{"formula": "SrIr", "sg": "No. 63", "case": "(001)-oriented surface, top layer SrIr, then SrIr", "xc": "r2SCAN", "WF [eV]": 2.89}
{"formula": "ScTe3", "sg": "P21/m", "case": "(10-4) surface", "xc": "vdW-DF-cx", "WF [eV]": 5.11}
{"formula": "Pd5ZnP", "sg": "No. 123", "case": "(001)-oriented surface, top layer 2 Pd, then P", "xc": "r2SCAN", "WF [eV]": 5.03}
{"formula": "MnNi2", "sg": "No. 141", "case": "(001)-oriented surface, 16.2 Å thin film", "xc": "HSE06", "WF [eV]": 4.41}
{"formula": "C14 TiCr2", "sg": "No. 194", "case": "(0001)-oriented surface, top layer half a plane of Cr, then Ti", "xc": "r2SCAN", "WF [eV]": 3.07}
{"formula": "HgGeTe", "sg": "No. 156", "case": "(10-10)-oriented surface, top layer Hg, then Ge", "xc": "r2SCAN+rVV10", "WF [eV]": 4.26}
{"formula": "CdPd3O4", "sg": "No. 223", "case": "(110)-oriented surface, top layer PdO2, then Pd", "xc": "r2SCAN", "WF [eV]": 5.94}
{"formula": "Nb3Mo7", "sg": "C2/m", "case": "(401) surface", "xc": "r2SCAN+rVV10", "WF [eV]": 3.90}
{"formula": "Zr4VN4", "sg": "No. 87", "case": "(101)-oriented surface, 7.6 Å thin film", "xc": "r2SCAN+rVV10", "WF [eV]": 3.35}
{"formula": "Nb2Co2In", "sg": "No. 127", "case": "(100)-oriented surface, 7.0 Å thin film", "xc": "LDA", "WF [eV]": 4.33}
{"formula": "AgSn2Te3", "sg": "No. 164", "case": "(01-13)-oriented surface", "xc": "r2SCAN", "WF [eV]": 4.80}
{"formula": "Nb2B3", "sg": "No. 63", "case": "(110)-oriented surface, top layer Nb, then Nb and B", "xc": "r2SCAN", "WF [eV]": 4.13}
{"formula": "Y12Ni6Zn", "sg": "Im-3", "case": "(321) surface", "xc": "r2SCAN", "WF [eV]": 3.23}
{"formula": "HoCu4Cd", "sg": "F-43m", "case": "(100) surface, ending in half a plane of Cu over Ho", "xc": "r2SCAN", "WF [eV]": 3.69}
{"formula": "NiMn2O6", "sg": "No. 162", "case": "(0001)-oriented surface, top layer half a plane of Ni, then 3 O", "xc": "r2SCAN", "WF [eV]": 6.69}
{"formula": "La2PtSn2", "sg": "No. 12", "case": "(010)-oriented surface, 9.3 Å thin film", "xc": "r2SCAN+rVV10", "WF [eV]": 3.56}